Task: estimate the r2SCAN result for CuPdTe2 (space group C2/m).
Answer: ħω_p 3.72 eV, √⟨v_F²⟩ 5.18 ×10⁵ m/s, ρλ 19.8 ×10⁻¹⁶ Ω m², plasma frequency along the direction where it is lowest 3.16 eV, largest principal plasma frequency 4.12 eV and product of bulk resistivity and mean free path (ρ_0λ) along the optimal axis 17.2 ×10⁻¹⁶ Ω m²

Q: What does r2SCAN give for Ni3Zn2Ga (space group P-3m1)?
A: The ħω_p is 6.54 eV, the √⟨v_F²⟩ is 5.93 ×10⁵ m/s, the ρλ is 7.17 ×10⁻¹⁶ Ω m², the plasma frequency along the direction where it is lowest is 6.47 eV, the largest principal plasma frequency is 6.57 eV and the product of bulk resistivity and mean free path (ρ_0λ) along the optimal axis is 7.01 ×10⁻¹⁶ Ω m².

Q: What does r2SCAN give for LaScAgIn (space group F-43m)?
A: The ħω_p is 2.47 eV, the √⟨v_F²⟩ is 2.74 ×10⁵ m/s and the ρλ is 24.1 ×10⁻¹⁶ Ω m².

Task: estimate the r2SCAN result for Ti3WCo2 (space group P4/mmm).
Answer: ħω_p 4.58 eV, √⟨v_F²⟩ 4.03 ×10⁵ m/s, ρλ 9.92 ×10⁻¹⁶ Ω m², plasma frequency along the direction where it is lowest 3.59 eV, largest principal plasma frequency 5.00 eV and product of bulk resistivity and mean free path (ρ_0λ) along the optimal axis 8.46 ×10⁻¹⁶ Ω m²

Task: estimate the r2SCAN result for Fe3Rh3Ir2 (space group Pmmm).
Answer: ħω_p 3.60 eV, √⟨v_F²⟩ 3.00 ×10⁵ m/s, ρλ 12.7 ×10⁻¹⁶ Ω m², plasma frequency along the direction where it is lowest 2.99 eV, largest principal plasma frequency 3.91 eV and product of bulk resistivity and mean free path (ρ_0λ) along the optimal axis 11.4 ×10⁻¹⁶ Ω m²

Task: estimate the r2SCAN result for SrCaMg2 (space group P4/mmm).
Answer: ħω_p 5.01 eV, √⟨v_F²⟩ 6.22 ×10⁵ m/s, ρλ 13.1 ×10⁻¹⁶ Ω m², plasma frequency along the direction where it is lowest 4.97 eV, largest principal plasma frequency 5.03 eV and product of bulk resistivity and mean free path (ρ_0λ) along the optimal axis 13.0 ×10⁻¹⁶ Ω m²

Task: estimate the r2SCAN result for V6Cr5Ru (space group Immm).
Answer: ħω_p 5.04 eV, √⟨v_F²⟩ 4.12 ×10⁵ m/s, ρλ 9.21 ×10⁻¹⁶ Ω m², plasma frequency along the direction where it is lowest 4.64 eV, largest principal plasma frequency 5.63 eV and product of bulk resistivity and mean free path (ρ_0λ) along the optimal axis 7.52 ×10⁻¹⁶ Ω m²

Q: What does r2SCAN give for Hf3Cu2Au (space group P4mm)?
A: The ħω_p is 3.12 eV, the √⟨v_F²⟩ is 3.15 ×10⁵ m/s, the ρλ is 17.8 ×10⁻¹⁶ Ω m², the plasma frequency along the direction where it is lowest is 2.45 eV, the largest principal plasma frequency is 3.41 eV and the product of bulk resistivity and mean free path (ρ_0λ) along the optimal axis is 15.7 ×10⁻¹⁶ Ω m².

Q: What does r2SCAN give for ScMg5Pd6 (space group P2/m)?
A: The ħω_p is 5.74 eV, the √⟨v_F²⟩ is 6.99 ×10⁵ m/s, the ρλ is 11.0 ×10⁻¹⁶ Ω m², the plasma frequency along the direction where it is lowest is 5.01 eV, the largest principal plasma frequency is 6.11 eV and the product of bulk resistivity and mean free path (ρ_0λ) along the optimal axis is 9.83 ×10⁻¹⁶ Ω m².

Q: What does r2SCAN give for TiV2PtN (space group P4/mmm)?
A: The ħω_p is 2.38 eV, the √⟨v_F²⟩ is 2.66 ×10⁵ m/s, the ρλ is 26.7 ×10⁻¹⁶ Ω m², the plasma frequency along the direction where it is lowest is 1.91 eV, the largest principal plasma frequency is 3.12 eV and the product of bulk resistivity and mean free path (ρ_0λ) along the optimal axis is 18.2 ×10⁻¹⁶ Ω m².

Q: What does r2SCAN give for FeRuIr4 (space group Cmc21)?
A: The ħω_p is 4.41 eV, the √⟨v_F²⟩ is 3.51 ×10⁵ m/s, the ρλ is 10.6 ×10⁻¹⁶ Ω m², the plasma frequency along the direction where it is lowest is 2.93 eV, the largest principal plasma frequency is 6.29 eV and the product of bulk resistivity and mean free path (ρ_0λ) along the optimal axis is 5.79 ×10⁻¹⁶ Ω m².

Task: estimate the r2SCAN result for La4PtAg2In (space group R-3m).
Answer: ħω_p 3.44 eV, √⟨v_F²⟩ 4.32 ×10⁵ m/s, ρλ 19.0 ×10⁻¹⁶ Ω m², plasma frequency along the direction where it is lowest 3.13 eV, largest principal plasma frequency 3.58 eV and product of bulk resistivity and mean free path (ρ_0λ) along the optimal axis 17.4 ×10⁻¹⁶ Ω m²

Q: What does r2SCAN+rVV10 give for Y3FeTe (space group P21/m)?
A: The ħω_p is 1.58 eV, the √⟨v_F²⟩ is 1.87 ×10⁵ m/s, the ρλ is 39.4 ×10⁻¹⁶ Ω m², the plasma frequency along the direction where it is lowest is 0.93 eV, the largest principal plasma frequency is 2.06 eV and the product of bulk resistivity and mean free path (ρ_0λ) along the optimal axis is 24.5 ×10⁻¹⁶ Ω m².

Task: estimate the r2SCAN result for ScMgHfFe (space group P4mm).
Answer: ħω_p 3.13 eV, √⟨v_F²⟩ 4.07 ×10⁵ m/s, ρλ 22.3 ×10⁻¹⁶ Ω m², plasma frequency along the direction where it is lowest 2.44 eV, largest principal plasma frequency 3.43 eV and product of bulk resistivity and mean free path (ρ_0λ) along the optimal axis 20.3 ×10⁻¹⁶ Ω m²

Task: estimate the r2SCAN result for Sr2Cu6As3 (space group P-62m).
Answer: ħω_p 2.54 eV, √⟨v_F²⟩ 4.41 ×10⁵ m/s, ρλ 40.4 ×10⁻¹⁶ Ω m², plasma frequency along the direction where it is lowest 1.01 eV, largest principal plasma frequency 4.16 eV and product of bulk resistivity and mean free path (ρ_0λ) along the optimal axis 15.4 ×10⁻¹⁶ Ω m²

Task: estimate the r2SCAN result for Y2RuZn4 (space group P4/nmm).
Answer: ħω_p 1.92 eV, √⟨v_F²⟩ 4.45 ×10⁵ m/s, ρλ 62.2 ×10⁻¹⁶ Ω m², plasma frequency along the direction where it is lowest 1.91 eV, largest principal plasma frequency 1.92 eV and product of bulk resistivity and mean free path (ρ_0λ) along the optimal axis 59.0 ×10⁻¹⁶ Ω m²

Task: estimate the r2SCAN+U+rVV10 result for TlAg2MnBr6 (space group R3).
Answer: ħω_p 0.98 eV, √⟨v_F²⟩ 1.43 ×10⁵ m/s, ρλ 77.7 ×10⁻¹⁶ Ω m², plasma frequency along the direction where it is lowest 0.91 eV, largest principal plasma frequency 1.12 eV and product of bulk resistivity and mean free path (ρ_0λ) along the optimal axis 60.8 ×10⁻¹⁶ Ω m²

Q: What does r2SCAN give for MnCo5Ga2 (space group I4/mmm)?
A: The ħω_p is 4.91 eV, the √⟨v_F²⟩ is 6.35 ×10⁵ m/s, the ρλ is 13.6 ×10⁻¹⁶ Ω m², the plasma frequency along the direction where it is lowest is 4.69 eV, the largest principal plasma frequency is 5.02 eV and the product of bulk resistivity and mean free path (ρ_0λ) along the optimal axis is 12.9 ×10⁻¹⁶ Ω m².

Q: What does r2SCAN give for SrLaAuSi3 (space group Fmmm)?
A: The ħω_p is 2.90 eV, the √⟨v_F²⟩ is 4.15 ×10⁵ m/s, the ρλ is 25.6 ×10⁻¹⁶ Ω m², the plasma frequency along the direction where it is lowest is 2.58 eV, the largest principal plasma frequency is 3.42 eV and the product of bulk resistivity and mean free path (ρ_0λ) along the optimal axis is 19.2 ×10⁻¹⁶ Ω m².

Task: estimate the r2SCAN result for RhZn6 (space group Cmmm).
Answer: ħω_p 5.60 eV, √⟨v_F²⟩ 7.26 ×10⁵ m/s, ρλ 12.1 ×10⁻¹⁶ Ω m², plasma frequency along the direction where it is lowest 4.96 eV, largest principal plasma frequency 6.03 eV and product of bulk resistivity and mean free path (ρ_0λ) along the optimal axis 11.3 ×10⁻¹⁶ Ω m²

Task: estimate the r2SCAN result for Mn4Ni4GeSi3 (space group Pm).
Answer: ħω_p 2.99 eV, √⟨v_F²⟩ 3.72 ×10⁵ m/s, ρλ 25.9 ×10⁻¹⁶ Ω m², plasma frequency along the direction where it is lowest 2.93 eV, largest principal plasma frequency 3.10 eV and product of bulk resistivity and mean free path (ρ_0λ) along the optimal axis 24.3 ×10⁻¹⁶ Ω m²

Q: What does r2SCAN give for Ti2Cu3Ga3 (space group Pmmm)?
A: The ħω_p is 3.77 eV, the √⟨v_F²⟩ is 3.58 ×10⁵ m/s, the ρλ is 13.4 ×10⁻¹⁶ Ω m², the plasma frequency along the direction where it is lowest is 3.55 eV, the largest principal plasma frequency is 4.03 eV and the product of bulk resistivity and mean free path (ρ_0λ) along the optimal axis is 12.3 ×10⁻¹⁶ Ω m².

Q: What does r2SCAN give for Sr2NiPt4Sn3 (space group P-4m2)?
A: The ħω_p is 3.51 eV, the √⟨v_F²⟩ is 4.61 ×10⁵ m/s, the ρλ is 19.7 ×10⁻¹⁶ Ω m², the plasma frequency along the direction where it is lowest is 1.89 eV, the largest principal plasma frequency is 4.08 eV and the product of bulk resistivity and mean free path (ρ_0λ) along the optimal axis is 14.7 ×10⁻¹⁶ Ω m².

Q: What does r2SCAN give for Pt5Cu6Ag (space group Cmmm)?
A: The ħω_p is 5.81 eV, the √⟨v_F²⟩ is 6.04 ×10⁵ m/s, the ρλ is 9.76 ×10⁻¹⁶ Ω m², the plasma frequency along the direction where it is lowest is 5.37 eV, the largest principal plasma frequency is 6.23 eV and the product of bulk resistivity and mean free path (ρ_0λ) along the optimal axis is 8.61 ×10⁻¹⁶ Ω m².

Task: estimate the r2SCAN result for BaLaPt4Ge4 (space group Pm).
Answer: ħω_p 4.23 eV, √⟨v_F²⟩ 5.37 ×10⁵ m/s, ρλ 15.5 ×10⁻¹⁶ Ω m², plasma frequency along the direction where it is lowest 2.30 eV, largest principal plasma frequency 5.09 eV and product of bulk resistivity and mean free path (ρ_0λ) along the optimal axis 10.9 ×10⁻¹⁶ Ω m²

Q: What does r2SCAN give for FeNi3Cu4 (space group C2/m)?
A: The ħω_p is 4.54 eV, the √⟨v_F²⟩ is 4.03 ×10⁵ m/s, the ρλ is 10.3 ×10⁻¹⁶ Ω m², the plasma frequency along the direction where it is lowest is 3.72 eV, the largest principal plasma frequency is 5.21 eV and the product of bulk resistivity and mean free path (ρ_0λ) along the optimal axis is 7.28 ×10⁻¹⁶ Ω m².

Task: estimate the r2SCAN result for Ta6IrSn (space group Pm-3).
Answer: ħω_p 3.23 eV, √⟨v_F²⟩ 2.81 ×10⁵ m/s and ρλ 14.8 ×10⁻¹⁶ Ω m²

Q: What does r2SCAN+rVV10 give for La4BiTe7 (space group P-4m2)?
A: The ħω_p is 4.65 eV, the √⟨v_F²⟩ is 12.4 ×10⁵ m/s, the ρλ is 29.3 ×10⁻¹⁶ Ω m², the plasma frequency along the direction where it is lowest is 0.31 eV, the largest principal plasma frequency is 5.69 eV and the product of bulk resistivity and mean free path (ρ_0λ) along the optimal axis is 19.7 ×10⁻¹⁶ Ω m².

Q: What does r2SCAN+rVV10 give for LaZr4Se8 (space group R-3m)?
A: The ħω_p is 3.13 eV, the √⟨v_F²⟩ is 5.47 ×10⁵ m/s, the ρλ is 28.5 ×10⁻¹⁶ Ω m², the plasma frequency along the direction where it is lowest is 1.24 eV, the largest principal plasma frequency is 3.73 eV and the product of bulk resistivity and mean free path (ρ_0λ) along the optimal axis is 20.1 ×10⁻¹⁶ Ω m².

Q: What does r2SCAN give for Ti3Ni2RhGa3 (space group P-62m)?
A: The ħω_p is 2.31 eV, the √⟨v_F²⟩ is 2.57 ×10⁵ m/s, the ρλ is 25.6 ×10⁻¹⁶ Ω m², the plasma frequency along the direction where it is lowest is 1.32 eV, the largest principal plasma frequency is 3.55 eV and the product of bulk resistivity and mean free path (ρ_0λ) along the optimal axis is 11.0 ×10⁻¹⁶ Ω m².

Q: What does r2SCAN give for NiPd (space group Pmma)?
A: The ħω_p is 5.79 eV, the √⟨v_F²⟩ is 4.13 ×10⁵ m/s, the plasma frequency along the direction where it is lowest is 5.58 eV and the largest principal plasma frequency is 6.12 eV.

Task: estimate the r2SCAN result for SrRhSn3 (space group I4mm).
Answer: ħω_p 3.86 eV, √⟨v_F²⟩ 6.46 ×10⁵ m/s, ρλ 22.1 ×10⁻¹⁶ Ω m², plasma frequency along the direction where it is lowest 3.55 eV, largest principal plasma frequency 4.42 eV and product of bulk resistivity and mean free path (ρ_0λ) along the optimal axis 17.1 ×10⁻¹⁶ Ω m²